Simulation summary

Calculations on AgSbS2 in P4mm with r2SCAN meta-GGA (remark: without LO-TO splitting) yield a top optical phonon of 351 cm-1.

With DFT (PBEsol), we obtain for SrS4 in C2/c (remark: without LO-TO splitting) a top optical phonon of 533 cm-1.